## SrZnSi (P63/mmc)
r2SCAN meta-GGA results
volume of the unit cell (6 atoms): 142.7 Å³

## In2HfCl2Br4 (#12)
DFT-LDA results
volume of the unit cell (Z = 2): 490.3 Å³
volume per atom: 27.24 Å³

## Pb3ZnSe2Te2 (#166)
DFT (PBEsol) results
volume of the unit cell (hexagonal axes): 671.2 Å³
number of formula units Z: 3

## zinc zirconate (ZnZrO3) (#62)
rigid-ion Morse (force field) results
volume of the unit cell: 230.5 Å³
number of formula units Z: 4
volume per atom: 11.52 Å³

## KLiTaNbO6 (#146)
SevenNet-0 (machine-learned potential) results
volume of the unit cell (hexagonal axes): 386.0 Å³
number of formula units Z: 3

## Ti4ZnInO2 (#187)
r2SCAN meta-GGA results
volume of the unit cell (8 atoms): 108.5 Å³
volume per atom: 13.57 Å³

## InGaAl2N4 (#156)
PET-OMAD-S (machine-learned potential) results
volume of the unit cell (8 atoms): 95.18 Å³

## Ru2Ni3Si10 (#71)
DFT (PBEsol) results
volume of the unit cell: 409.9 Å³
number of atoms in the cell: 30